Calculated properties

trigonal AuCo₂CuSn₄ (P3̄m1, No. 164); PET-OMat-S (machine-learned potential); volume of the unit cell (8 atoms): 151.7 Å³; volume per atom: 18.97 Å³
monoclinic Mg₈RuZn₂ (C2/m, No. 12); r2SCAN meta-GGA; volume of the unit cell: 420.4 Å³; number of atoms in the cell: 22; volume per atom: 19.11 Å³
PO2 (P21/m); r²SCAN+rVV10; volume of the unit cell: 300.2 Å³; number of atoms in the cell: 24; volume per atom: 12.51 Å³
orthorhombic Pd₃Rb₂Se₄ (Fddd, No. 70); r2SCAN meta-GGA; volume of the unit cell (Z = 8): 1972 Å³
orthorhombic GeNiSiZr (Pmn2₁, No. 31); AM05; volume of the unit cell: 117.9 Å³; number of atoms in the cell: 8
Sc6GeTe2S3 (C2); PET-OMat-S (machine-learned potential); volume of the unit cell (24 atoms): 505.1 Å³; volume per atom: 21.05 Å³
tetragonal CuLiO (I4₁/acd, No. 142); r2SCAN meta-GGA; volume of the unit cell: 528.0 Å³; number of formula units Z: 16
rhombohedral AsCuSSi (R3m, No. 160); r2SCAN meta-GGA; volume of the unit cell (hexagonal axes, 12 atoms): 228.1 Å³